DFT results

Sc$_4$GeTe$_3$ in Cmmm, no. 65; r²SCAN; volume of the unit cell (Z = 2): 391.8 Å³
LuPd$_3$B in Pm$\bar{3}$m, no. 221; r²SCAN; volume of the unit cell: 76.95 Å³; number of formula units Z: 1
LaPd$_4$Zn in Cmmm, no. 65; TM; volume of the unit cell: 213.6 Å³; number of formula units Z: 2
HfTiIr$_2$Ag$_2$Ga$_2$ in P$\bar{4}$m2, no. 115; HSE; volume of the unit cell: 127.3 Å³; number of formula units Z: 1
MgZnSiGeO$_6$ in R3, no. 146; rigid-ion Morse (force field); volume of the unit cell (hexagonal axes): 284.8 Å³; number of formula units Z: 3
AgLaTiO4 in P4/nmm; PET-MAD-S 1.6 (machine-learned potential); volume of the unit cell: 195.0 Å³; number of atoms in the cell: 14
hcp Cd in P63/mmc; DFT-LDA; volume of the unit cell: 39.61 Å³; number of atoms in the cell: 2
TiIn in P4/mmm, no. 123; PET-OMAD-S (machine-learned potential); volume of the unit cell: 36.90 Å³; number of atoms in the cell: 2
Pb$_4$SSe$_2$Te in P4mm, no. 99; PET-MAD-S 1.6 (machine-learned potential); volume of the unit cell (8 atoms): 245.5 Å³; volume per atom: 30.68 Å³
SnSSe in Cm; PBE+D3(BJ); volume of the unit cell (18 atoms): 434.9 Å³
Ti$_3$SnO$_8$ in Immm, no. 71; r²SCAN; volume of the unit cell (24 atoms): 261.3 Å³; volume per atom: 10.89 Å³
Pb2ZnMoO6 in I4/m; r²SCAN; volume of the unit cell (20 atoms): 254.0 Å³
TaRu$_2$ in Pnma, no. 62; r²SCAN; volume of the unit cell (Z = 4): 180.2 Å³
Ti$_5$Ni$_3$ in P4/mmm, no. 123; GGA-PBEsol; volume of the unit cell (8 atoms): 111.3 Å³; volume per atom: 13.91 Å³
Cs2AgBiBr6 in Fm-3m; GGA-PBEsol; volume of the unit cell: 1400 Å³; number of formula units Z: 4; volume per atom: 35.01 Å³
Fe$_6$O$_7$ in P1, no. 1; r2SCAN+U+rVV10; volume of the unit cell (Z = 2): 280.0 Å³
Ta$_2$Nb$_5$Ir in I4/mmm, no. 139; r²SCAN; volume of the unit cell: 277.8 Å³; number of atoms in the cell: 16
C15 NdMg$_2$; GGA-PBE; volume of the unit cell: 654.0 Å³; number of formula units Z: 8
Ir₄ZnB₃ (iridium zinc boride) in Pmmm; r²SCAN; volume of the unit cell: 94.40 Å³; number of atoms in the cell: 8
Mg$_2$Nb$_2$O$_7$ in P2$_1$/c, no. 14; r²SCAN; volume of the unit cell (44 atoms): 498.1 Å³
Pt$_2$AuSb$_2$Te$_4$ in P$\bar{3}$m1, no. 164; r2SCAN+rVV10; volume of the unit cell: 222.2 Å³; number of atoms in the cell: 9
ZrNb$_2$O$_6$ in P4$_2$/mnm, no. 136; HSE; volume of the unit cell: 217.3 Å³; number of atoms in the cell: 18
BaSr2S3 in C2/c; MACE-MPA-0 (machine-learned potential); volume of the unit cell (24 atoms): 718.0 Å³; volume per atom: 29.92 Å³
LaAgIn2Al in I-4m2; PET-OMat-S (machine-learned potential); volume of the unit cell: 246.7 Å³; number of atoms in the cell: 10